silicon boron oxynitride glass (B/(Si+B) = 0.23, N/(N+O) = 0.47) by r2SCAN+rVV10 (remark: a learned potential made the glass) => volumetric mass density 2.472 g/cm³, modulus of elasticity in tension 124 GPa, average coordination number of the cations 3.76, mean bond length 1.642 Å, E_form -1.87 eV per atom
barium hexaselenohypodiphosphate (P21/c, no. 14), self-localized hole by r2SCAN+rVV10 => EST 0.04 eV, energy level above the valence band maximum 0.36 eV, lattice distortion energy 0.32 eV
hyperkagome Ir3Na4O8 by r2SCAN => formation energy -1.3 eV per atom
2H-niobium disulfide, [1-100]–[0001] shear strain: +2.25% by r2SCAN+D3(BJ) => lowest zone-centre optic mode frequency (negative when imaginary) 32.60 cm^-1